Calculated properties

Ba2Au3Sn in Imm2
functional: DFT-r2SCAN
states at Fermi level with spin-orbit coupling: 0.47 per eV per atom

UScPo3 in Cmcm
functional: r2SCAN+rVV10
states at Fermi level with spin-orbit coupling: 0.16 per eV per atom

Ag4Au3Sn in Immm
functional: DFT-r2SCAN
states at Fermi level with spin-orbit coupling: 0.31 per eV per atom

Zr6Sn2C in Fm-3m
functional: DFT-r2SCAN
states at Fermi level with spin-orbit coupling: 0.35 per eV per atom

Sr2Pt4AgGa3 in P-4m2
functional: DFT-r2SCAN
states at Fermi level with spin-orbit coupling: 0.42 per eV per atom

BaPtAs in I41md
functional: r2SCAN+rVV10
states at Fermi level with spin-orbit coupling: 0.51 per eV per atom

TiFeSb in F-43m
functional: DFT-r2SCAN
states at Fermi level with spin-orbit coupling: 0.40 per eV per atom

Cs3IBr in P21/m
functional: r2SCAN+rVV10
states at Fermi level with spin-orbit coupling: 0.21 per eV per atom